{"compound": "Sc2NH2", "space_group": "No. 164", "method": "DFT-r2SCAN", "mean Bader charge (Sc) [e]": 1.74, "mean Bader charge (N) [e]": -1.93, "mean Bader charge (H) [e]": -0.77}
{"compound": "InGa4", "space_group": "No. 139", "method": "DFT-r2SCAN", "mean Bader charge (In) [e]": 0.36, "mean Bader charge (Ga) [e]": -0.09}